Hf1 La3 (I4/mmm, #139); r2SCAN; Vzz(Hf) -10.5 ×10²¹ V/m²; quadrupole asymmetry parameter for hafnium 0.00; Hf NQCC (absolute value) 858 MHz; max. NQR freq. (Hf) 184 MHz
F1 In1 O4 Se1 (C2/m, #12); r2SCAN; Vzz(In) 2.22 ×10²¹ V/m²; quadrupole asymmetry parameter for indium 0.53; In NQCC (absolute value) 41.5 MHz; max. NQR freq. (In) 6.75 MHz; Vzz(Se) -2.79 ×10²¹ V/m²; quadrupole asymmetry parameter for selenium 0.64
Ag1 C3 N5 O5 (P2_1/c, #14); r2SCAN; Vzz(Ag) 6.31 ×10²¹ V/m²; quadrupole asymmetry parameter for silver 0.71
Ba2 Nb4 O18 Ti3 (P2_1/c, #14); r2SCAN; Vzz(Ba) 2.95 ×10²¹ V/m²; quadrupole asymmetry parameter for barium 0.76; Ba NQCC (absolute value) 16.8 MHz; max. NQR freq. (Ba) 9.18 MHz
K2 Nb3 O12 Pu1 (R-3m, #166); r²SCAN+U; Vzz(K) 0.72 ×10²¹ V/m²; quadrupole asymmetry parameter for potassium 0.00; K NQCC (absolute value) 1.05 MHz; max. NQR freq. (K) 0.525 MHz; Vzz(Nb) 12.8 ×10²¹ V/m²; quadrupole asymmetry parameter for niobium 0.05
Fe2NiAl (P4/mmm); r2SCAN; Vzz(Al) -0.57 ×10²¹ V/m²; quadrupole asymmetry parameter for aluminum 0.00; Al NQCC (absolute value) 2.00 MHz; max. NQR freq. (Al) 0.601 MHz
Ag1 Se1 Sn1 Te1 (R-3m, #166); r²SCAN+rVV10; Vzz(Se) 5.60 ×10²¹ V/m²; quadrupole asymmetry parameter for selenium 0.00
C1 Sc2 Si2 W2 (C2/m, #12); r2SCAN; Vzz(Si) 2.93 ×10²¹ V/m²; quadrupole asymmetry parameter for silicon 0.58; Vzz(C) -3.42 ×10²¹ V/m²; quadrupole asymmetry parameter for carbon 0.38
silver hexachlororhenate (R-3, #148); r²SCAN+rVV10; Vzz(Ag) 9.32 ×10²¹ V/m²; quadrupole asymmetry parameter for silver 0.05; Vzz(Re) 0.29 ×10²¹ V/m²; quadrupole asymmetry parameter for rhenium 0.86; Re NQCC (absolute value) 13.8 MHz; max. NQR freq. (Re) 3.73 MHz
MnHfSnO6 (P42nm); r²SCAN+U; Vzz(Mn) 0.68 ×10²¹ V/m²; quadrupole asymmetry parameter for manganese 0.45; Mn NQCC (absolute value) 5.40 MHz; max. NQR freq. (Mn) 1.56 MHz; Vzz(Hf) 15.9 ×10²¹ V/m²; quadrupole asymmetry parameter for hafnium 0.56
K3As2Te4 (C2/c); r²SCAN+rVV10; Vzz(As) 4.32 ×10²¹ V/m²; quadrupole asymmetry parameter for arsenic 0.47; As NQCC (absolute value) 32.5 MHz; max. NQR freq. (As) 16.8 MHz
La8Si5Bi (I-4); r2SCAN; Vzz(Bi) 13.1 ×10²¹ V/m²; quadrupole asymmetry parameter for bismuth 0.00; Bi NQCC (absolute value) 133 MHz; max. NQR freq. (Bi) 22.2 MHz
Al3 Ni1 Sc1 (Pnma, #62); r2SCAN; Vzz(Sc) 2.16 ×10²¹ V/m²; quadrupole asymmetry parameter for scandium 0.46; Sc NQCC (absolute value) 11.5 MHz; max. NQR freq. (Sc) 2.41 MHz; Vzz(Ni) 2.25 ×10²¹ V/m²; quadrupole asymmetry parameter for nickel 0.22
Cd1 Cl8 Pb1 Sr2 (P2/m, #10); r²SCAN+rVV10; Vzz(Sr) 2.01 ×10²¹ V/m²; quadrupole asymmetry parameter for strontium 0.43; Sr NQCC (absolute value) 14.8 MHz; max. NQR freq. (Sr) 2.43 MHz; Vzz(Pb) 10.8 ×10²¹ V/m²; quadrupole asymmetry parameter for lead 0.12
Fr4H2S (I-42d); r²SCAN+rVV10; Vzz(Fr) -15.9 ×10²¹ V/m²; quadrupole asymmetry parameter for francium 0.37; Vzz(H) -0.045 ×10²¹ V/m²; quadrupole asymmetry parameter for hydrogen 0.40; H NQCC (absolute value) 0.0031 MHz; max. NQR freq. (H) 0.0026 MHz
C2H16N4O18P2U2 (P-1, #2); r²SCAN+rVV10; Vzz(U) 103 ×10²¹ V/m²; quadrupole asymmetry parameter for uranium 0.26; Vzz(C) 3.87 ×10²¹ V/m²; quadrupole asymmetry parameter for carbon 0.36; Vzz(P) -1.54 ×10²¹ V/m²; quadrupole asymmetry parameter for phosphorus 0.44